crystal; space group; system; method; remark; result
HfS4Ti; C2/m; -; r2SCAN+rVV10; -; "highest lattice vibrational frequency 368 cm^-1; highest zone-center longitudinal optical phonon frequency 363 cm^-1; arithmetic mean of the phonon frequencies 222 cm^-1; Debye temperature from the mean phonon frequency 426 K; largest frequency gap in the phonon band structure 0 cm^-1; E_ZPE 41.3 meV per atom"
Hf2VAl3; R-3m; -; DFT-r2SCAN; -; heat of formation -0.49 eV per atom
GdO6PdSb; P312; -; DFT-r2SCAN; -; magnetic moment 0.78 μ_B/atom
C3NTi4; R-3m; -; DFT-r2SCAN; -; "plasma frequency anisotropy ω_p,mid/ω_p,max along the principal axes 1; planar-surface α_s 52 %; luminous transmittance in daylight (10 nm film) 30 %; plasmonic quality factor −ε_1/ε_2 at 800 nm 0.00; power reflection coefficient at 800 nm 35 %; reflectance difference between polarizations at 800 nm 4 points"
diyttrium triselenide; Fddd; As_Se, site 32h at 0.12 0.37 0.21, in the growth that favours it most; r2SCAN+rVV10 with HSE06 band edges; -; ΔH_f (E_F = E_VBM + E_g/2) 1.42 eV
Ti4ZnGeC2; P-6m2; -; DFT-PBEsol; without LO-TO splitting; highest optical phonon frequency at Γ 655 cm^-1
Ba2CoO4; P21/c; -; DFT-r2SCAN; -; "density 5.57 g/cm^3; energy above the convex hull of competing phases -12 meV per atom; cohesive energy (E_coh) 5.17 eV per atom"
CoMg6O8Zn; P4/mmm; at 600 K; r2SCAN+U; -; "frequency below which phonons contribute 50% of κ_L 72 cm^-1; frequency below which phonons contribute 90% of κ_L 347 cm^-1"
AuGe4Ir3La2; P-4m2; -; DFT-r2SCAN; -; density of states at the Fermi energy 0.48 per eV per atom
distrontium germanide; Fm-3m; -; DFT-r2SCAN; -; "highest lattice vibrational frequency 162 cm^-1; highest zone-center longitudinal optical phonon frequency 162 cm^-1; arithmetic mean of the phonon frequencies 102 cm^-1; Debye temperature from the mean phonon frequency 197 K; largest frequency gap in the phonon band structure 0 cm^-1; E_ZPE 19.1 meV per atom"
EuMo6S8; R-3; -; DFT-r2SCAN; -; "occupation n_5d per Eu atom 1.4; occupation n_4f per Eu atom 6.7; centroid of the occupied Eu 4f PDOS (E_F = 0) -0.50 eV; occupation n_4d per Mo atom 5.1; centroid of the occupied Mo 4d PDOS (E_F = 0) -2.63 eV; occupation n_3p per S atom 4.5"
a-Hf0.95Al0.05O0.79N0.79; -; -; r2SCAN+rVV10; a learned potential made the glass; density 9.74 g/cm^3
L10 PtZn; P4/mmm; -; DFT-PBEsol; -; "shear elastic modulus 75 GPa; Young's modulus E 200 GPa"
Ba2I2O; Ibam; at 300 K; r2SCAN+rVV10; -; "frequency below which phonons contribute 50% of κ_L 33 cm^-1; frequency below which phonons contribute 90% of κ_L 124 cm^-1"
MoRu8; I4/mmm; -; DFT-r2SCAN; -; "unit-cell edge length a 8.080 angstrom; unit-cell parameter c 3.800 angstrom; density 12.11 g/cm^3; mean NN distance 2.671 angstrom"
tetragonal Si3Ge(112) [diamond structure (110)] with a tetragonal CuGaS2(110) overlayer; -; -; r2SCAN+rVV10 with HSE06 band edges; -; "valence band step from Si3Ge to CuGaS2 -0.909 eV; conduction band step from Si3Ge to CuGaS2 0.449 eV"
(010) In2MnNiO6 surface; P21/c; 10.6 Å film; vdW-DF2; -; maximum local spin moment 2.761 Bohr magnetons
NASICON-type O12P3RbSn2; -; Al_Sn, site 6c at 0 0 0.15; r2SCAN with HSE06 band edges; further charges may be stable; "unpaired electron number in the q = 0 state 1; unpaired electron number in the q = -1 state 0.00"
KMgPO4·H2O; Pmn21; (010) surface, ending in K over O; DFT-r2SCAN; -; "occupied surface-state energy relative to the VBM 0.42 eV; tensile surface stress τ averaged over in-plane directions 0.6 N/m"
MoNi4/β-Ga2O3(001) metal-semiconductor junction; -; -; r2SCAN with HSE06 band edges; this method failed its lab check; "Schottky barrier Φ_n 0.49 eV; Schottky barrier Φ_p 3.70 eV"
ZrNi2In5; I4/mmm; -; DFT-r2SCAN; -; "interband ε_2 at 0.5 eV 32; interband ε_2 at 0.75 eV 29; interband ε_2 at 1 eV 27; interband ε_2 at 1.25 eV 26; interband ε_2 at 1.5 eV 30; interband ε_2 at 2 eV 25"
InP/In0.875Ga0.125As0.6875P0.3125, pseudomorphic on InP(110); -; -; HSE06 with spin–orbit coupling; -; "conduction band step from InP to In0.875Ga0.125As0.6875P0.3125 -0.269 eV; valence band step from In0.875Ga0.125As0.6875P0.3125 to InP -0.423 eV; computed bandgap of InP 1.384 eV; computed bandgap of In0.875Ga0.125As0.6875P0.3125 0.693 eV"
Cs2F6HgPd; Fm-3m; -; DFT-r2SCAN; -; "maximum local magnetic moment 1.34 Bohr magnetons; net magnetization 0.00 T; E(lowest non-FM order) − E(FM) -56 meV per magnetic atom"
AuHfNZr; Cmcm; -; DFT-r2SCAN; -; bulk modulus B 187 GPa
Pt2Ta3TiW2; I4mm; -; MACE-MPA-0 (machine-learned potential); without LO-TO splitting; highest optical phonon frequency at Γ 236 cm^-1
BaO9V4; P4/n; -; Meep, on r2SCAN+U with the gap of HSE06; -; "extinction ratio of the wire grid at 193 nm 4.5 dB; wire-grid transmission for the passed polarisation at 193 nm 69 %"
BrCa4ClP2; P2/m; -; GAM; -; "reciprocal of the direction-averaged inverse hole effective mass 0.859 m₀; Voigt–Reuss–Hill shear modulus 19.87 GPa; E_Hill 50.11 GPa; polycrystalline Poisson's ratio ν (Hill average) 0.261; polycrystalline longitudinal sound velocity 4.876 km/s"
Au2MgSr2Zn; Ibam; -; DFT-r2SCAN; -; "luminous transmittance of a 10 nm thick film 31 %; width of the photon-energy range with hyperbolic dispersion 0.00 eV; mean imaginary part of the interband dielectric function from 800 to 2500 nm 23"
CuNiScZr; Amm2; -; DFT-r2SCAN; -; "real permittivity ε′ at 633 nm -4.4; imaginary permittivity ε″ at 633 nm 18"
Ba2Sn3Bi2; C2/m; -; r2SCAN+rVV10; metallic, and in good metals electrons carry most of the heat; "B/G 4.74; longitudinal sound velocity 2.47 km/s; transverse wave speed c_T 1.00 km/s; average elastic wave velocity v_m 1.13 km/s; Debye temperature 104 K; minimum phonon thermal conductivity 0.23 W/mK"
BCsP2Rb2; C2/c; -; r2SCAN+rVV10; -; heat of formation -0.56 eV per atom
AgAlS4Sn; Imma; electron transport; HSE06 with spin–orbit coupling; -; "largest ratio of power factor to scattering time at 300 K with a thermopower of at least 100 μV/K in magnitude 1.9 ×10¹⁰ W/(m K² s); largest ratio of power factor to scattering time at 600 K with a thermopower of at least 100 μV/K in magnitude 5.1 ×10¹⁰ W/(m K² s); largest ratio of power factor to scattering time at 900 K with a thermopower of at least 100 μV/K in magnitude 19 ×10¹⁰ W/(m K² s)"